Simulation summary

| compound | space group | system | functional | remark | result |
|---|---|---|---|---|---|
| Ga2O3 | - | Pt diffusing interstitially, β-phase, q=0 | CCSD(T) embedded in RPA+ | this method missed its lab check | ΔEm ([0 1 0] direction) 0.95 eV |
| BaSn5 | P6/mmm | Sn migration by the vacancy mechanism, path: the easiest | r2SCAN on a learned potential's paths | - | Em 0.43 eV |
| SrCuSi4O10 | P4/ncc | V_{Sr} migration, ion charge: 2, path: the easiest | r2SCAN on a learned potential's paths | - | Em 2.71 eV |
| MoS2 | - | N–vacancy pair moving on the S sublattice, bulk 2H, q=-1, unpaired electrons: 2 | RPA+ on HSE06's orbitals | The program warned of gap_may_close, lost_moment and saved_state_not_lowest; this method missed its lab check | diffusion barrier in the (0 0 1) plane 2.50 eV |
| Si3N4 | - | Ag diffusing interstitially, β-phase, q=+1 | RPA+ on r2SCAN's orbitals | this method missed its lab check | ΔEm ([0 0 1] direction) 0.06 eV |
| GaN | P63mc | Fe–vacancy pair moving on the Ga sublattice, wurtzite, q=-3, unpaired electrons: 5 | r2SCAN meta-GGA | - | migration energy in the (0 0 1) plane 2.05 eV; highest saddle-point energy for solute jumps 1.38 eV; Em (3D, upper bound) 2.25 eV |
| Al2O3 | - | Mn diffusing interstitially, corundum, q=+3, unpaired electrons: 2 | RPA+ on HSE06's orbitals | If the spin changes on the way, to 4 unpaired electrons, the barrier in r2SCAN could be as low as 2.45 eV; In HSE06 the form with 4 unpaired electrons is 0.11 eV lower, and its own barrier is 2.27 eV; this method missed its lab check | E_mig for diffusion in three dimensions 4.15 eV |
| GaP | - | Sb migration by the interstitial mechanism, zinc-blende, charge -1 | r2SCAN meta-GGA | - | E_mig for diffusion in three dimensions 1.81 eV |
| MgO | - | F–vacancy pair moving on the O sublattice, rock-salt, q=+3 | RPA+ on r2SCAN's orbitals | The guest and the vacancy have formal charges of one sign, so they may repel, and be kept together only by the definition; this method missed its lab check | E_mig for diffusion in three dimensions 1.56 eV |
| Li2TaNbO6 | R3 | V_{Li} migration, ion charge: 1, path: the easiest | r2SCAN on a learned potential's paths | - | Em 1.30 eV |
| Si2N2O | - | Ni diffusing interstitially, orthorhombic, q=+1, unpaired electrons: 1 | r2SCAN meta-GGA | this method missed its lab check | ΔEm ([0 0 1] direction) 0.18 eV |
| CaV2O4 | P21/c | Vac_{Ca} migration, ion charge: 2, path: the easiest | HSE06 on a learned potential's paths | - | Em 0.85 eV |